First-principles data

Task: estimate the GGA-PBEsol result for Sn4Co2PdNi in #38.
Answer: conventional cell volume (16 atoms) 266.7 Å³

Task: estimate the GGA-PBEsol result for Sr2HfZrO6 in #87.
Answer: unit-cell volume (20 atoms) 271.8 Å³ and volume per atom 13.59 Å³

Task: estimate the r²SCAN result for Pd3CuIn2 in P4/mmm.
Answer: conventional cell volume 96.02 Å³ and number of formula units Z 1

Q: What does r²SCAN give for Ta4CrRh in #10?
A: The unit cell volume is 97.48 Å³, the number of formula units Z is 1 and the volume per atom is 16.25 Å³.

Task: estimate the r²SCANh result for AgVO2(IO3)2 in #56.
Answer: cell volume V 2688 Å³, number of atoms in the cell 192 and volume per atom 14.00 Å³

Task: estimate the r²SCAN+rVV10 result for In2TeS2 in #109.
Answer: conventional cell volume (20 atoms) 619.6 Å³

Task: estimate the GGA-PBEsol result for Mo2Ni in #225.
Answer: cell volume V 183.8 Å³ and number of atoms in the cell 12

Task: estimate the GGA-PBEsol result for Sc3RhO in Cmcm.
Answer: unit cell volume 312.2 Å³, number of atoms in the cell 20 and volume per atom 15.61 Å³

Task: estimate the HSE result for Ta3TiVN5 in P3m1.
Answer: unit cell volume 100.2 Å³ and number of atoms in the cell 10

Task: estimate the r²SCAN result for HfTa2N3 in P2/m.
Answer: unit-cell volume 131.2 Å³ and number of formula units Z 2

Task: estimate the r²SCAN result for cubic CsPbBr3 in Pm-3m.
Answer: cell volume V (Z = 1) 210.0 Å³ and volume per atom 41.99 Å³

Task: estimate the GGA-PBEsol result for ZnInAlS4 in #82.
Answer: unit cell volume (Z = 2) 304.4 Å³ and volume per atom 21.75 Å³

Task: estimate the GGA-PBEsol result for U4Sb4BiAs3 in #121.
Answer: unit cell volume 575.6 Å³ and number of atoms in the cell 24

Task: estimate the r²SCAN+rVV10 result for Y2S3 in #62.
Answer: cell volume V 428.0 Å³ and number of formula units Z 4

Task: estimate the r²SCAN result for AcCu2Si2 in #139.
Answer: unit-cell volume 181.4 Å³ and number of atoms in the cell 10

Task: estimate the r²SCAN result for YMgPt in #189.
Answer: conventional cell volume (9 atoms) 191.2 Å³

Task: estimate the PET-OMat-S (machine-learned potential) result for cubic TaC.
Answer: volume of the unit cell (8 atoms) 89.77 Å³

Task: estimate the r²SCAN result for LiNd4AgO8 in Cmmm.
Answer: unit-cell volume (Z = 2) 390.6 Å³

Q: What does r²SCAN give for TlVO2F2 in #57?
A: The unit cell volume is 378.7 Å³ and the number of atoms in the cell is 24.

Task: estimate the vdW-DF-cx result for InSnTe2 in #123.
Answer: unit-cell volume 125.7 Å³ and number of formula units Z 1

Q: What does r²SCAN give for Hf2Ni3Zn in #99?
A: The cell volume is 87.00 Å³ and the number of atoms in the cell is 6.

Task: estimate the r²SCAN result for Gd3Am2O10 in C2/m.
Answer: cell volume 387.3 Å³ and number of atoms in the cell 30

Q: What does HSE give for AcCN2F in #11?
A: The unit-cell volume (Z = 2) is 146.9 Å³.

Q: What does GGA-PBEsol give for half-Heusler LiZnAs in #216?
A: The unit cell volume is 202.7 Å³ and the number of atoms in the cell is 12.